{"compound": "Ca3Au7Si4", "space_group": "Imm2, no. 44", "method": "DFT (r2SCAN)", "reflectance dip wavelength [nm]": 560, "reflectivity at the bottom of the spectral dip [%]": 50}
{"compound": "Cu2MgGeSe4", "space_group": "I-42m, no. 121", "method": "r2SCAN + spin-orbit coupling", "remark": "The undoped crystal's own electrons and holes change the coefficient by 10 μV/K or more up to 10¹⁸ per cm³ at 600 K and up to 10¹⁹ at 900 K, and the second set's often at heavier doping and lower temperature too. Those values, of which some even have their sign reversed, hang on the gap, and on giving electrons and holes the same relaxation time. r2SCAN usually makes a gap too narrow. HSE06 gives these bands a gap of 1.15 eV", "ratio of electrical conductivity to relaxation time at 300 K without doping [×10¹⁸ per Ω m s]": 0.00033, "ratio of electrical conductivity to relaxation time at 600 K without doping [×10¹⁸ per Ω m s]": 0.063, "ratio of electrical conductivity to relaxation time at 900 K without doping [×10¹⁸ per Ω m s]": 0.44}
{"compound": "gallium tantalate", "space_group": "Pnc2, no. 30", "method": "DFT (r2SCAN)", "second-order elastic constant C44 [GPa]": 73.8, "second-order elastic constant C55 [GPa]": 67.1, "second-order elastic constant C66 [GPa]": 110}
{"compound": "Mg2MoO4", "space_group": "P4_122, no. 91", "method": "r2SCAN+U", "remark": "without scattering by spins", "κL along a at 300 K (BTE, r2SCAN+U) [W/m·K]": 15.22, "b-axis κL at 300 K from the phonon BTE with r2SCAN+U [W/m·K]": 15.22, "κph ∥ c (300 K, BTE, r2SCAN with Hubbard U) [W/m·K]": 13.83, "r2SCAN+U Boltzmann-transport lattice thermal conductivity κl along the highest-κ direction at 300 K [W/m·K]": 15.22, "average lattice thermal conductivity of the isotopically pure crystal at 300 K (BTE, r2SCAN+U) [W/m·K]": 15.26}
{"compound": "C32H22F2N6NiS4", "space_group": "P-1", "method": "r2SCAN+rVV10", "nearest-neighbour bond length d(C–H) [Å]": 1.08, "nearest-neighbour bond length d(C–N) [Å]": 1.16, "nearest-neighbour bond length d(C–F) [Å]": 1.35, "closest C–C contact distance [Å]": 1.38, "nearest-neighbour bond length d(C–S) [Å]": 1.71, "nearest-neighbour bond length d(Ni–S) [Å]": 2.19}
{"compound": "C8H7CuF3N4O4S", "space_group": "Cc, no. 9", "method": "r2SCAN+rVV10", "Cu-site Vzz [×10²¹ V/m²]": 12.9, "Cu-site field-gradient asymmetry parameter": 0.75, "magnitude of the Cu quadrupole coupling constant [MHz]": 68.6, "max. NQR freq. (Cu) [MHz]": 37.4, "S-site Vzz [×10²¹ V/m²]": 1.98, "S-site field-gradient asymmetry parameter": 0.55}
{"compound": "TaNiPd2", "space_group": "Pmmn, no. 59", "method": "DFT (r2SCAN)", "Ta-site Vzz [×10²¹ V/m²]": 12.3, "Ta-site field-gradient asymmetry parameter": 0.26, "magnitude of the Ta quadrupole coupling constant [MHz]": 942, "max. NQR freq. (Ta) [MHz]": 200, "Ni-site Vzz [×10²¹ V/m²]": 5.80, "Ni-site field-gradient asymmetry parameter": 0.50}
{"compound": "ordered In0.125Ga0.375Al0.5N", "space_group": "R3m, no. 160", "method": "DFT (r2SCAN)", "lowest optical phonon frequency at Γ (imaginary shown as negative) [cm^-1]": 56.60, "mean electronic dielectric constant ε∞": 5.051, "isotropically averaged refractive index n(λ → ∞)": 2.247}
{"compound": "NaInSnSe4", "space_group": "I-4, no. 82", "method": "r2SCAN+rVV10", "hole effective mass in the ab plane [mₑ]": 2.3, "hole effective mass along [001] [mₑ]": 1.4}
{"compound": "Cu2SiSe3(010) (Cc)/BaNb2O6(010) (C222_1) interface", "method": "r2SCAN+rVV10", "ideal work of separation [J/m²]": 0.893, "shortest nearest-neighbor distance across the interface [Å]": 1.66, "interface dipole potential [eV]": 1.27}
{"compound": "CuAu-ordered copper indium sulfide", "system": "holes", "method": "r2SCAN + spin-orbit coupling", "remark": "The undoped crystal's own electrons and holes change the coefficient by 10 μV/K or more up to 10¹⁹ per cm³ at 600 K and up to 10²⁰ at 900 K, and the second set's often at heavier doping and lower temperature too. Those values, of which some even have their sign reversed, hang on the gap, and on giving electrons and holes the same relaxation time. r2SCAN usually makes a gap too narrow. HSE06 gives these bands a gap of 1.12 eV", "thermopower at 600 K for a doping level of 1e+18 cm⁻³ [μV/K]": -107, "thermopower at 600 K for a doping level of 1e+19 cm⁻³ [μV/K]": 403, "thermopower at 600 K for a doping level of 1e+20 cm⁻³ [μV/K]": 309, "thermopower at 600 K for a doping level of 1e+21 cm⁻³ [μV/K]": 136}
{"compound": "ScWF6", "space_group": "R-3, no. 148", "method": "r2SCAN+U", "rms vibrational amplitude of scandium along a single axis at T = 0 K [Å]": 0.042, "rms vibrational amplitude of tungsten along a single axis at T = 0 K [Å]": 0.031, "rms vibrational amplitude of fluorine along a single axis at T = 0 K [Å]": 0.068}
{"compound": "Tb2PtAl6Si4", "space_group": "R-3m, no. 166", "method": "DFT (r2SCAN)", "Drude plasma frequency [eV]": 4.0, "rms Fermi velocity [×10⁶ m/s]": 0.75, "spin-summed density of states at the Fermi energy [per eV per atom]": 0.21, "λe-ph": 0.23, "electron–phonon transport coupling constant λtr": 0.23, "phonon energy at which the cumulative transport electron-phonon coupling reaches half its total [meV]": 22}
{"compound": "BiPaS4", "space_group": "P2/m, no. 10", "method": "r2SCAN+rVV10", "me* along c [mₑ]": 1.6, "electron effective mass along [010] [mₑ]": 2.1}
{"compound": "CaMg3H4As4", "space_group": "P2, no. 3", "method": "vdW-DF-cx", "hole effective mass mh* harmonically averaged over directions [mₑ]": 0.284}
{"compound": "Nb3Cr3N", "space_group": "Fd-3m, no. 227", "method": "DFT (r2SCAN)", "bulk modulus B [GPa]": 214}
{"compound": "Na2AuSb", "space_group": "Cmcm", "system": "Na vacancy, in the growth that favours it most", "method": "r2SCAN+rVV10 with HSE06 band edges", "formation energy (charge 0, Fermi level at VBM) [eV]": 1.16, "formation energy (charge -1, Fermi level at VBM) [eV]": 1.17}
{"compound": "LiSr8Ti4Os3O24", "space_group": "Pm-3m, no. 221", "method": "r2SCAN+U", "remark": "the magnetic order is undecided", "largest atomic magnetic moment [Bohr magnetons]": 1.18, "magnetization [T]": 0.07, "abs(P(EF)) [%]": 29, "energy advantage of parallel spin alignment over the best alternative arrangement [meV per magnetic atom]": -66}
{"compound": "ordered Hf0.5Ti1.5CS", "space_group": "P3m1, no. 156", "method": "DFT (r2SCAN)", "absorption cross section per unit volume of a small sphere in water from 400 to 700 nm [μm²/μm³]": 20, "absorption cross section per unit volume of a small sphere in water from 700 to 1350 nm [μm²/μm³]": 6.4}
{"compound": "Pd2B", "space_group": "I4/mcm", "method": "rev-vdW-DF2", "remark": "doubtful: it includes the strain energy of another functional's geometry", "formation energy per atom [eV per atom]": -0.09}
{"compound": "W2NCl8", "space_group": "P-1, no. 2", "method": "r2SCAN+U+rVV10", "remark": "without LO-TO splitting", "highest-frequency Γ mode without LO–TO splitting [cm^-1]": 687}
{"compound": "Al2(CN2)3", "space_group": "R-3c, no. 167", "system": "native N interstitial, in equilibrium with the phases into which the crystal would decompose", "method": "r2SCAN with HSE06 band edges", "formation energy (charge +1, Fermi level at VBM) [eV]": 3.36, "formation energy (charge 0, Fermi level at VBM) [eV]": 4.14, "formation energy (charge -1, Fermi level at VBM) [eV]": 6.53, "formation energy (charge -2, Fermi level at VBM) [eV]": 10.04, "formation energy (charge -3, Fermi level at VBM) [eV]": 13.25}
{"compound": "Zn2Fe2Tc2O9", "space_group": "P-3c1, no. 165", "method": "DFT (r2SCAN)", "formation energy per atom [eV per atom]": -1.63}
{"compound": "Cs2CePu2Se6", "space_group": "C2/m, no. 12", "method": "hybrid DFT (HSE06)", "calculated E_gap [eV]": 1.02}